Calculated properties

PET-MAD-S 1.6 (machine-learned potential) run on GaLaPd2 (P63/mmc, No. 194) finished: volume of the conventional unit cell (Z = 2) = 163.7 Å³
r²SCAN run on ScNiZn4 (P-6m2) finished: volume of the conventional unit cell (6 atoms) = 88.70 Å³
PET-OMat-S (machine-learned potential) run on Au2CoSn2 (P3m1, No. 156) (remark: doubtful: it relaxed to a cell whose proportions differ from the given one's by over 8%) finished: volume of the conventional unit cell (5 atoms) = 101.7 Å³
r²SCAN run on Ho2Mn2Fe2Si2CN (C2/m) finished: volume of the conventional unit cell (Z = 2) = 272.0 Å³, volume per atom = 13.60 Å³
r²SCAN run on STe2Y6 (C2/m, No. 12) (remark: doubtful: the cell's symmetry or starting geometry may have kept it from a lower structure) finished: volume of the conventional unit cell (Z = 2) = 547.2 Å³, volume per atom = 30.40 Å³
GGA-PBE run on Al2As3GaIn3P3 (Cm, No. 8) finished: volume of the conventional unit cell (24 atoms) = 606.8 Å³
GGA-PBEsol run on Li2MgSSe3Sn (Pc, No. 7) finished: volume of the conventional unit cell (16 atoms) = 395.6 Å³
rVV10 run on Se (C2/m, No. 12) finished: volume of the conventional unit cell = 468.4 Å³, number of atoms in the cell = 16